Q: What does DFT (r2SCAN) give for Hf2TiPd4P4 (space group Pm)?
A: The plasma frequency ω_p is 0.87 eV, the Fermi-surface rms average of v_F is 2.17 ×10⁵ m/s, the product of electrical resistivity ρ and carrier mean free path λ is 157 ×10⁻¹⁶ Ω m², the smallest principal plasma frequency is 0.63 eV, the max. plasma freq. is 0.98 eV and the product of resistivity and electron mean free path along the most favourable axis is 109 ×10⁻¹⁶ Ω m².

Task: estimate the DFT (r2SCAN) result for Ba3CaNi (space group Pm-3m).
Answer: plasma frequency ω_p 2.65 eV, Fermi-surface rms average of v_F 4.45 ×10⁵ m/s and product of electrical resistivity ρ and carrier mean free path λ 31.8 ×10⁻¹⁶ Ω m²

Q: What does DFT (r2SCAN) give for Sc2CuAu2ZnAl2 (space group P-4m2)?
A: The plasma frequency ω_p is 4.68 eV, the Fermi-surface rms average of v_F is 7.96 ×10⁵ m/s, the product of electrical resistivity ρ and carrier mean free path λ is 18.7 ×10⁻¹⁶ Ω m², the smallest principal plasma frequency is 4.55 eV, the max. plasma freq. is 4.74 eV and the product of resistivity and electron mean free path along the most favourable axis is 18.4 ×10⁻¹⁶ Ω m².

Q: What does DFT (r2SCAN) give for Zr2In3 (space group Fdd2)?
A: The plasma frequency ω_p is 3.09 eV, the Fermi-surface rms average of v_F is 4.40 ×10⁵ m/s, the product of electrical resistivity ρ and carrier mean free path λ is 24.0 ×10⁻¹⁶ Ω m², the smallest principal plasma frequency is 2.55 eV, the max. plasma freq. is 3.75 eV and the product of resistivity and electron mean free path along the most favourable axis is 17.2 ×10⁻¹⁶ Ω m².

Task: estimate the DFT (r2SCAN) result for ScAuIn (space group P-62c).
Answer: plasma frequency ω_p 1.65 eV, Fermi-surface rms average of v_F 2.67 ×10⁵ m/s, product of electrical resistivity ρ and carrier mean free path λ 55.8 ×10⁻¹⁶ Ω m², smallest principal plasma frequency 1.08 eV, max. plasma freq. 2.42 eV and product of resistivity and electron mean free path along the most favourable axis 30.8 ×10⁻¹⁶ Ω m²

Q: What does DFT (r2SCAN) give for Sc8Ni2Pt (space group C2/m)?
A: The plasma frequency ω_p is 1.64 eV, the Fermi-surface rms average of v_F is 1.75 ×10⁵ m/s, the product of electrical resistivity ρ and carrier mean free path λ is 34.4 ×10⁻¹⁶ Ω m², the smallest principal plasma frequency is 1.19 eV, the max. plasma freq. is 1.98 eV and the product of resistivity and electron mean free path along the most favourable axis is 23.9 ×10⁻¹⁶ Ω m².

Q: What does DFT (r2SCAN) give for Y2ScAl (space group P4/mmm)?
A: The plasma frequency ω_p is 2.28 eV, the Fermi-surface rms average of v_F is 2.57 ×10⁵ m/s, the product of electrical resistivity ρ and carrier mean free path λ is 26.9 ×10⁻¹⁶ Ω m², the smallest principal plasma frequency is 1.64 eV, the max. plasma freq. is 2.54 eV and the product of resistivity and electron mean free path along the most favourable axis is 22.5 ×10⁻¹⁶ Ω m².

Task: estimate the DFT (r2SCAN) result for Pd3Ag2Se2 (space group C2/m).
Answer: plasma frequency ω_p 3.13 eV, Fermi-surface rms average of v_F 4.14 ×10⁵ m/s, product of electrical resistivity ρ and carrier mean free path λ 22.4 ×10⁻¹⁶ Ω m², smallest principal plasma frequency 2.42 eV, max. plasma freq. 3.57 eV and product of resistivity and electron mean free path along the most favourable axis 17.4 ×10⁻¹⁶ Ω m²